First-principles data

| Formula | Space group | Case | Functional | Result |
|---|---|---|---|---|
| vanadium ditelluride | P6_3mc, No. 186 | +1.5% biaxial strain in the (0001) plane | rev-vdW-DF2 | a-axis length 3.637 Å; lattice parameter c 13.29 Å; ρ_calc 6.681 g/cm^3; mean nearest-neighbour distance 2.702 Å; shortest Te–X distance (X in the first shell) 2.701 Å; distance from Te to its farthest first-shell neighbor 2.706 Å |
| Eu2CN2Br2 | C2/m, No. 12 | - | r²SCAN | mean Eu Bader volume 20.5 Å^3; mean C Bader volume 6.5 Å^3; mean N Bader volume 17.6 Å^3; mean Br Bader volume 36.6 Å^3 |
| Al2Pb3F12 | P2_1/c, No. 14 | - | HSE06 | calculated Eg 6.65 eV |
| ZnCd2PbSe4 | Pm, No. 6 | -1.2% biaxial strain in the (001) plane | r²SCAN | energy relative to the unstrained structure 1.467 meV per atom; avg. in-plane stress (+ = tension) -0.703 GPa |
| ZnBr2 | I41/acd | O on Br's site, site 16d at 0 0.25 0.0 | r²SCAN+rVV10 with HSE06 band edges | no-phonon line energy for electron trapping by the defect in charge state 0 2.62 eV; lattice reorganization energy λ (e⁻ capture, initial q = 0) 0.61 eV; mean energy of the phonons coupled to electron capture by a center of charge 0 31 meV; free-to-bound emission peak (radiative electron capture, initial q = 0) 2.01 eV |
| Ba6TeSe5 | C2/m, No. 12 | - | r²SCAN+rVV10 | pressure coefficient of the band gap dE_g/dP -45.3 meV/GPa; calculated volumetric deformation potential of the energy gap 1.76 eV; calculated dE_g^dir/d ln V 2.00 eV; bulk modulus (K) 38.9 GPa |
| CrCo2 | Cmcm | +1% biaxial strain in the (001) plane | r²SCAN | density of electronic states g(E) within roughly 0.2 eV on either side of the Fermi level 1.073 states/eV per atom; energy relative to the unstrained structure 3.749 meV per atom; avg. in-plane stress (+ = tension) 5.651 GPa |
| Mo5VTi2 | I4/mmm, No. 139 | - | r²SCAN | first-neighbor distance r(Mo–Mo) 2.71 Å; shortest Ti–Mo distance 2.71 Å; shortest V–Mo distance 2.71 Å |